Within r2SCAN+rVV10, HgAu2I4 in C222 is found to have a density-of-states mass of the electrons of 0.36 mₑ, an electron mass in the lightest direction of 0.33 mₑ, an electron mass in the heaviest direction of 0.41 mₑ, an electrons' distance to the next band at their edge of 1.90 eV, a density-of-states mass of the holes of 0.74 mₑ and a hole mass in the lightest direction of 0.25 mₑ.

InTe in No. 12 was studied in r2SCAN+rVV10, where its density-of-states mass of the electrons equals 0.17 mₑ, its electron mass in the lightest direction equals 0.15 mₑ, its electron mass in the heaviest direction equals 0.27 mₑ, its electrons' distance to the next band at their edge equals 0.31 eV, its density-of-states mass of the holes equals 1.05 mₑ and its hole mass in the lightest direction equals 0.23 mₑ. Measurements on InTe (tetragonal, I4/mcm) find an electron mass of 0.09 m_e and a hole mass of 0.26 m_e.

SiPCl in R3m was studied in r2SCAN+rVV10, where its density-of-states mass of the electrons equals 2.10 mₑ, its electron mass in the lightest direction equals 0.23 mₑ, its electron mass in the heaviest direction equals 2.84 mₑ, its electrons' distance to the next band at their edge equals 0.51 eV, its density-of-states mass of the holes equals 2.43 mₑ and its hole mass in the lightest direction equals 0.46 mₑ.

LiMnBr₃ in No. 148 was studied in r2SCAN+U, where its density-of-states mass of the electrons equals 8.47 mₑ, its electrons' least distance to the next band, among the states near their edge equals 0.00 eV, its electron mass in the lightest direction equals 2.56 mₑ, its electrons' distance to the next band at their edge equals 0.16 eV, its density-of-states mass of the holes equals 9.89 mₑ and its holes' least distance to the next band, among the states near their edge equals 0.00 eV.